Ti2InN (R3m) was studied in r²SCAN, where its resistivity ρ at 300 K equals 34 μΩ-cm.

Ni(111) bonded to MoN(10−10) (δ-MoN structure) was studied in r²SCAN+rVV10, where its work of separation (WoS) equals 3.01 J/m2, its interfacial work of adhesion (bounded above by 2γ of the metal) equals 3.01 J/m2, its contact angle equals 77 deg and its interface spacing equals 1.61 Å.

Within r²SCAN+U, Sr2MnNbO6 (C2/m) (remark: has imaginary modes; without LO-TO splitting) is found to have a highest Γ-point phonon frequency of 824 1/cm.

Measurements on Rh2CuSn (Fm-3m) find a = 6.146 Å (L21 Heusler, powder, 298 K). Within revPBE, Heusler Rh2CuSn (Fm-3m) is found to have an a-axis lattice constant of 6.249 Å.

Sc4AlGe7 (I-4m2) was studied in r²SCAN, where its partial DOS of Sc 3d states at EF per eV and Sc atom equals 0.63, its partial DOS of Al 3p states at EF per eV and Al atom equals 0.39, its partial DOS of Ge 4s states at EF per eV and Ge atom equals 0.028 and its partial DOS of Ge 4p states at EF per eV and Ge atom equals 0.24.

Within HSE06, orthorhombic Bi2SiO5 (Cmc21) is found to have an electronic dielectric constant of 4.37, a RI of 2.09, a refractive index anisotropy (Δn) of 0.134, a below-bandgap Fresnel reflectance of 0.125 and an electronic polarizability volume of 14.1 Å³ per formula unit.

TlErS2(0001) on Ag3AsS4(010) was studied in r²SCAN+rVV10 with HSE06 band edges (remark: 4f levels left out), where its valence band offset (TlErS2 relative to Ag3AsS4) equals 1.32 eV and its conduction band offset (TlErS2 relative to Ag3AsS4) equals 1.55 eV.

Within r²SCAN, CaGeO3 garnet is found to have an average Ca Bader charge of 1.61 e, an average Ge Bader charge of 2.46 e and an average O Bader charge of -1.36 e.

Within r²SCAN+rVV10, TlCaPS4 (P21/m) is found to have a hole effective mass along b of 0.61 m0, a hole eff. mass (7° from ab-plane normal) of 3.9 m0 and a hole effective mass at 7 degrees from the crystallographic a direction of 6.1 m0.

Within r²SCAN + SOC, holes in SrP3 (C2/m) (remark: The undoped crystal's own electrons and holes change the coefficient by 10 μV/K or more up to 10¹⁹ per cm³ at 300 K, up to 10²⁰ at 600 K and up to 10²⁰ at 900 K, and the second set's often at heavier doping and lower temperature too. Those values hang on the gap, and on giving electrons and holes the same relaxation time. r2SCAN can close a real gap. HSE06 gives these bands a gap of 0.31 eV) is found to have a peak thermoelectric power factor per relaxation time at room temperature of 7.3 ×10¹⁰ W/(m K² s), a peak thermoelectric power factor per relaxation time at 600 K of 18 ×10¹⁰ W/(m K² s) and a peak thermoelectric power factor per relaxation time at 900 K of 25 ×10¹⁰ W/(m K² s).

CaAl4Se7 (Pmn21) was studied in r²SCAN+rVV10, where its B0 equals 23 GPa.

Cu2WS4(001) on AlSb(100) was studied in r²SCAN+rVV10 with HSE06 band edges, where its valence band offset (Cu2WS4 relative to AlSb) equals -1.78 eV and its conduction band offset (Cu2WS4 relative to AlSb) equals -1.03 eV.

CaPdZn2Ge (Imm2) was studied in r²SCAN, where its unsigned quadrupole coupling constant (QCC) of Pd equals 30.9 MHz, its highest NQR transition frequency for Pd equals 8.99 MHz, its Vzz(Ge) equals 4.62 ×10²¹ V/m², its Ge quadrupolar asymmetry parameter ηQ equals 0.00, its unsigned quadrupole coupling constant (QCC) of Ge equals 21.9 MHz and its highest NQR transition frequency for Ge equals 3.65 MHz.

MgBeF4 (Cmcm) was studied in a learned potential, on a structure that the potential relaxed and DFT didn't, where its volume of the MLFF-optimized structure without DFT optimization equals 10.42 Å3/atom, its ΔEf with both energy and relaxation from an ML potential instead of DFT equals -3.691 eV per atom and its energy relative to competing phases from a machine-learning potential, on a geometry optimized with the potential but not with DFT equals 37 meV/atom.

Within r²SCAN+rVV10, SrRhSb2 (Cmcm) is found to have a reflectance (λ = 450 nm) of 41 %, a reflectance (λ = 550 nm) of 45 %, a reflectance (λ = 633 nm) of 48 % and a reflectance (λ = 650 nm) of 48 %.

Within r²SCAN+rVV10 with HSE06 band edges, P42/mnm MgTa2O6(101) on P2/c InTaO4(010) is found to have a valence band offset (MgTa2O6 relative to InTaO4) of -0.455 eV and a conduction band offset (MgTa2O6 relative to InTaO4) of -1.37 eV.